| formula | symmetry | theory | remark | result |
|---|---|---|---|---|
| BaAu₂Ga₂Sn | P3̄m1 | r2SCAN meta-GGA | - | resistivity times mean free path along worst axis 42.3 ×10⁻¹⁶ Ω m² |
| film of α-Al(100) on cubic NaF(100) | - | r2SCAN+rVV10 | this method failed a lab check: work of separation | work of separation 0.307 J/m² |